1. FeRh₆Ir₅ in Immm, no. 71: r2SCAN Fermi-level DOS including spin-orbit effects 1.01 per eV per atom, atomization energy per atom with SOC 5.73 eV/atom
2. FeCo3B4 in Pm, -2.25% uniaxial strain along [010]: r2SCAN calculated band gap 0.00 eV
3. Ta(110) on HfN(110) (rock salt structure): r2SCAN+rVV10 work of separation 3.90 J/m², work of adhesion (capped at twice the metal surface energy) 3.90 J/m², contact angle (CA) 68.7 °, interfacial distance 2.16 Å
4. Hf₂N₂Se in P6₃/mmc, no. 194, Nb_Hf: r2SCAN with HSE06 band edges (+/0) charge transition level above the VBM 1.46 eV, (+/0) charge transition level below the CBM 0.01 eV
5. Na₂NiH₆ in Fm-3m, no. 225: r2SCAN average H₂ desorption energy for complete release 0.74 eV per molecule, theoretical weight loss on complete H₂ release 5.46 %
6. SrAl₂Si₂(10-10) slab in P-3m1, no. 164, Sr-terminated, with AlSi beneath: r2SCAN WF 2.29 eV
7. CdAlSbS in R3m, no. 160, electrons in the conduction band: HSE06 with spin–orbit coupling peak τ-scaled power factor σS²/τ at 300 K 1.7 ×10¹⁰ W/(m K² s), peak τ-scaled power factor σS²/τ at 600 K 4.8 ×10¹⁰ W/(m K² s), peak τ-scaled power factor σS²/τ at 900 K 8.6 ×10¹⁰ W/(m K² s)
8. Cs₂CuI₈ in P-1, no. 2: r2SCAN+rVV10 density of states effective mass for electrons 4.3 m_e, N_C (300 K) 2.2e+20 cm^-3, energy separation to the next conduction band of the same spin 0.88 eV, hole eff. mass 1.1 m_e, m_dh* 3.9 m_e, VB effective density of states at 300 K 1.9e+20 cm^-3
9. TiCu₂P in I4₁/amd, no. 141: r2SCAN heat of formation -0.63 eV/atom
10. CoCrRhSe₄ in Cm, no. 8: PET-OMat-S (machine-learned potential) heat of formation -0.37 eV/atom
11. PtVO4 in Cmmm: r2SCAN+U mean atomic volume 10.4 Å3/atom
12. K₃CuCl₅ in I422, no. 97: r2SCAN+U+rVV10 principal EFG component V_zz at the Cu site -18.3 ×10²¹ V/m², electric field gradient asymmetry η at the copper nucleus 0.05, Cu NQCC (absolute value) 97.1 MHz, highest-frequency Cu NQR line 48.6 MHz